Computed values

Ga$_4$TeSe$_2$S (P3m1, No. 156) was studied in PET-OMat-S+D3(BJ) (machine-learned potential), where its unit-cell volume equals 200.9 Å³, its number of formula units Z equals 1 and its volume per atom equals 25.12 Å³.